TlPbAcBr6 (P42nm) by r2SCAN+rVV10 => mean atoms-in-molecules (AIM) charge on Tl 0.71 e, mean atoms-in-molecules (AIM) charge on Pb 1.24 e, mean atoms-in-molecules (AIM) charge on Ac 2.18 e, mean atoms-in-molecules (AIM) charge on Br -0.69 e